DFT results

- CsRbCd2Sb2 [P-3m1], substitutional Bi on the Sb site, 1 out of 8: r2SCAN+D3(BJ) (remark: doubtful: it includes the strain energy of another functional's geometry) ΔE_sub 0.33 eV
- ZrPt5Sb [P4/mmm], Hf substituting for Zr, 1 in 4: GGA-PBEsol ΔE_sub -0.11 eV
- delafossite CuInO2 [R-3m], substitutional As on the O site, 1 out of 14: rev-vdW-DF2 (remark: doubtful: it includes the strain energy of another functional's geometry) ΔE_sub 5.18 eV
- Ba2InSbSe5 [P21], substitutional Cl on the Se site (next to 1 In and 2 Sb), 1 out of 20: rev-vdW-DF2 (remark: doubtful: it includes the strain energy of another functional's geometry) ΔE_sub -0.55 eV